- Ti7MoN8 (#225): r2SCAN meta-GGA unscreened plasma frequency 5.00 eV, vF,rms 4.62 ×10⁵ m/s, resistivity–mean free path product (ρλ) 9.54 ×10⁻¹⁶ Ω m²
- IrCu2Zn (#63): r2SCAN meta-GGA atomic volume 13 A^3/atom
- SbB4N5 (#82): RPA@r2SCAN (remark: doubtful: it includes the strain energy of another functional's geometry) E_f -0.2 eV/atom
- Rh2FeIn (P4/mmm): r2SCAN meta-GGA real relative permittivity (n² − k²) at 633 nm 4.2, ε2 at 633 nm 32
- BeCdSn2Bi4 (I-4): DFT (PBEsol) (remark: without LO-TO splitting) highest Γ-point phonon frequency 421 cm^-1
- Mg2AsN3 (#36), N self-interstitial: r2SCAN with HSE06 band edges (remark: further charges may be stable) (+2/+3) triple donor level below the conduction band 3.83 eV, (+1/+2) double donor level above the valence band 0.38 eV, (+1/+2) double donor level below the conduction band 3.72 eV, (-1/0) acceptor level above the valence band 2.32 eV, (-1/0) acceptor level below the conduction band 1.78 eV
- Ca3N (#164): DFT (PBEsol) density 2.07 g/cm^3, N(EF) 0.48 per eV per atom
- Zn(0001)/1L WSSe (Se side down) junction: r2SCAN+rVV10 work per unit area to rigidly separate the interface 0.438 J/m^2, height of the monolayer above the substrate surface 3.30 Å, work function Φ of the contact 4.17 eV, vacuum level (VL) shift due to the added sheet 0.655 eV
- Cs2RbAlH6 (Fm-3m): HSE06 hybrid DFT calculated smallest direct gap 4.26 eV, calculated SOC-corrected band gap 3.86 eV
- Be2HgSSe2 (#36): vdW-DF3-opt2 average electron effective mass 0.24 m_e
- SrSnOTe (#62), electrons as charge carriers: HSE06 with spin–orbit coupling maximum S²σ/τ at 300 K 17 ×10¹⁰ W/(m K² s), maximum S²σ/τ at 600 K 46 ×10¹⁰ W/(m K² s), maximum S²σ/τ at 900 K 71 ×10¹⁰ W/(m K² s)
- ZrSiO4 (#141), H interstitial adjacent to a Si monovacancy: HSE06 hybrid DFT (remark: the host may rearrange around v_Si–H_i(0); the host may rearrange around v_Si(-1); v_Si can rearrange into a lower defect) complex binding energy (V_Si (q = -1) + H_i (q = +1) ⇌ (V_Si-H_i) (q = 0), positive means attraction) 2.45 eV
- Ca4Pd2Pt (#166): r2SCAN meta-GGA interband contribution to ε2 at 3 eV 5.9, interband contribution to ε2 at 5 eV 4.5
- film of Sr5Si3 on O-terminated diamond(100): r2SCAN meta-GGA specific interfacial energy -4.31 J/m^2
- Pd4Pt5Zn (#123): r2SCAN meta-GGA interband contribution to ε2 at 3 eV 10, interband contribution to ε2 at 5 eV 4.4
- NiRhNbO6 (P42nm): HSE06 hybrid DFT calculated band gap 1.1 eV